Calculated properties

Within r²SCAN, hexagonal Al3Cu2NiSc3 in P-62m is found to have a formation enthalpy of -0.55 eV/atom.

monoclinic VOF3 (vanadium trifluoride oxide) in Cm was studied in r²SCAN+rVV10, where its elastic stiffness C44 equals 26.7 GPa, its elastic stiffness C55 equals 24.1 GPa, its elastic stiffness C66 equals 25.0 GPa, its elastic stiffness C15 equals 6.7 GPa, its elastic stiffness C25 equals 0.7 GPa and its elastic stiffness C35 equals 10.3 GPa.

tetragonal LaNiRhSbSn in P4/nmm was studied in r²SCAN, where its spectral width of the hyperbolic regime equals 0.00 eV and its mean ε2 over 800–2500 nm (interband only, no Drude term) equals 32.

C6H16F2N4O2 in P1 was studied in r²SCAN+rVV10 shifted to the HSE06 gap, where its n(0) equals 1.57, its ion-clamped dielectric constant equals 2.48, its n(589 nm) equals 1.59, its long-wavelength refractive-index anisotropy equals 0.098, its Δn(589 nm) equals 0.103 and its V_d equals 62.

Within r²SCAN+rVV10, monoclinic La4N2SeTe2 in C2/m (temperature: 600 K) is found to have a median mean free path of heat-carrying phonons of 7.4 nm, a thermal-conductivity-weighted median phonon group velocity of 2.0 km s⁻¹ and a κ-weighted median phonon relaxation time of 4.4 ps.

Within r²SCAN, monoclinic Be2Cl6GaNa in C2/c is found to have a conduction-band effective mass of 3.30 m_0.

Within r²SCAN, orthorhombic GeMg2S4 in Pnma (temperature: 600 K) is found to have a median mean free path of heat-carrying phonons of 17 nm, a thermal-conductivity-weighted median phonon group velocity of 3.1 km s⁻¹ and a κ-weighted median phonon relaxation time of 5.1 ps.

A (110) slab of tetragonal B2Ti3 in P4/mbm (outermost layer half a plane of Ti, subsurface Ti) was studied in r²SCAN, where its workfunction equals 3.20 eV.

Within r²SCAN, tetragonal ordered RuGe0.5Si0.5 in P4/mmm is found to have a Si 3p orbital occupancy per atom of 2.5 and a silicon 3p band centre (filled states only, Fermi level at zero) of -5.39 eV.

Within r²SCAN+rVV10 with HSE06 band edges, a film of Si3Ge(112) [diamond structure (110)] on RuSb2(110) is found to have an E_v(Si3Ge) - E_v(RuSb2) of 0.27 eV and an E_c(Si3Ge) - E_c(RuSb2) of 0.57 eV.

Fm-3m Au(111) on F-43m SiC(110) was studied in r²SCAN+rVV10, where its minimum distance across the interface d_min equals 2.18 Å and its interface dipole equals 0.22 eV.

Within r²SCAN shifted to the HSE06 gap, monoclinic Mo3O12Rb2Zr in C2/c is found to have a n(0) of 1.85, an ion-clamped dielectric constant of 3.43, a n(589 nm) of 1.90, a long-wavelength refractive-index anisotropy of 0.062, a Δn(589 nm) of 0.066 and a V_d of 28.